Simulation summary

r2SCAN+rVV10 with HSE06 band edges gives a P-for-Si substitution in monoclinic silicon diselenide (SiSe2) (space group #14) (site 4e at 0.34 0.15 0.72) an emission width at 300 K (electron capture at charge +1) of 0.46 eV.

r²SCAN predicts that ZrNb2Ga2 (space group P4/mbm) has an elastic constant (C11) of 294 GPa, an elastic constant (C12) of 73.3 GPa, an elastic constant (C13) of 103 GPa, an elastic constant (C33) of 248 GPa, an elastic constant (C44) of 115 GPa and an elastic constant (C66) of 93.0 GPa.

HSE gives Tl2U3MoO12 (space group C2/m) a sizes of the largest moments within atomic spheres (Mo) of 1.01 μB.

r2SCAN+U+rVV10 gives triclinic C2H6KO10P2V2 (space group #2) a nearest neighbours (H–O) of 0.98 Å, a nearest neighbours (H–C) of 1.09 Å, a nearest neighbours (P–O) of 1.52 Å, a nearest neighbours (V–O) of 1.61 Å and a nearest neighbours (K–O) of 2.67 Å.